Computed values

## Hg1 Mg1 S2 (space group No. 12)
PBEsol results
unit-cell volume (8 atoms): 190.8 Å³

## Mo13 N20 V6 (space group No. 147)
r2SCAN results
unit-cell volume (Z = 3): 1127 Å³

## Al2 Lu1 O6 Y1 (space group No. 14)
SevenNet-l3i5 (machine-learned potential) results
unit-cell volume (Z = 2): 244.3 Å³
volume per atom: 12.21 Å³

## CoAlO2(OH)2 (space group Pmc21)
r2SCAN+rVV10 results
unit-cell volume (16 atoms): 125.8 Å³